Computed values

Q: What does GGA-PBEsol give for AuAg2In (space group I4/mmm)?
A: The bulk modulus is 115 GPa.

Q: What does r²SCAN give for ScZr (space group C2/m)?
A: The interband ε2 (0.5 eV) is 47, the interband ε2 (0.75 eV) is 43, the interband ε2 (1 eV) is 36, the interband ε2 (1.25 eV) is 27, the interband ε2 (1.5 eV) is 24 and the interband ε2 (2 eV) is 26.

Q: What does r²SCAN+U give for Ba2CoRuO6 (space group C2/m)?
A: The rms displacement at 298 K (Ba, a) is 0.078 Å, the rms displacement at 298 K (Ba, b) is 0.080 Å, the rms displacement at 298 K (Ba, c) is 0.091 Å, the rms displacement at 298 K (Co, a) is 0.063 Å, the rms displacement at 298 K (Co, b) is 0.068 Å and the rms displacement at 298 K (Co, c) is 0.066 Å.

Q: What does r²SCAN+U give for TiNb3O6 (space group R-3)?
A: The specific heat at 300 K is 0.454 J/(g K).

Q: What does LAK give for Mg2LuSbO6 (space group R3) (remark: doubtful: the cell isn't fully relaxed)?
A: The mean electron mass is 0.41 electron masses.

Task: estimate the r²SCAN result for 3C-GaP.
Answer: lattice thermal conductivity along a at 300 K by the Boltzmann equation in r2SCAN 102.06 W/(m K), lattice thermal conductivity along b at 300 K by the Boltzmann equation in r2SCAN 102.06 W/(m K), lattice thermal conductivity along c at 300 K by the Boltzmann equation in r2SCAN 102.06 W/(m K), free path beyond which half of the heat is carried at 300 K by the Boltzmann equation in r2SCAN 726.5 nm, mean lattice thermal conductivity with one isotope of each element at 300 K by the Boltzmann equation in r2SCAN 112.95 W/(m K) and share of the heat-carrying phonons' scattering that is by four-phonon collisions at 300 K by the Boltzmann equation in r2SCAN 14.8 %
Experiment gives GaP (F-43m) a thermal conductivity of 0.8 W/(cm K) (zincblende, 300 K) and a thermal conductivity of 77 W/(m K) (zincblende, 298 K).

Q: What does r²SCAN give for La2ScInO (space group P4/mmm)?
A: The volume is 23.8 Å³ per atom.

Task: estimate the r²SCAN+U result for clinopyroxene CaFeGe2O6.
Answer: net moment 0.00 μB per atom